MoBa3O6 in C2/m, (100)-oriented surface, O-terminated, with Ba beneath, from the bulk band edges by hybrid DFT (HSE06) -> surface electron affinity (EA) 1.28 eV
W2Sr3O9 in C2/c, (110)-oriented surface, terminated by a half layer of O, with O, W, SrO, a half layer of O and SrO beneath, from the bulk band edges by DFT (r2SCAN) -> surface electron affinity (EA) 3.34 eV
Cd2MgSe2Te in P3m1, (11-20)-oriented surface, 6.6 Å film by hybrid DFT (HSE06) -> surface electron affinity (EA) 3.52 eV
Ga5P4Sb in I-4, (100)-oriented surface, 17.6 Å film by DFT (r2SCAN) -> surface electron affinity (EA) 3.54 eV